{"formula": "rhombohedral intermetallic Sc4PtNi2Sn", "sg": "R-3m, no. 166", "xc": "HSE06", "conventional cell volume (hexagonal axes) [Å³]": 431.3, "number of formula units Z": 3}